Computed values

[PBEsol+SOC] MgTaOs2 [P4/mmm, #123]: volume of the unit cell (4 atoms) = 61.14 Å³
[r²SCAN] SrMg4Pd [Pmma, #51]: cell volume (12 atoms) = 299.5 Å³
[r²SCAN+rVV10] Fe2Ga2Te5 [P2, #3]: cell volume V = 2028 Å³, number of formula units Z = 8, volume per atom = 28.16 Å³
[r²SCAN+rVV10] α-manganese(II) molybdate: volume of the unit cell = 669.6 Å³, number of atoms in the cell = 48